First-principles data

According to r2SCAN meta-GGA, Mg3ZrTi2N6 (C2/m) has a hole effective mass along b of 0.43 mₑ, a m*h,a of 0.43 mₑ and a hole effective mass perpendicular to the ab plane of 2.1 mₑ.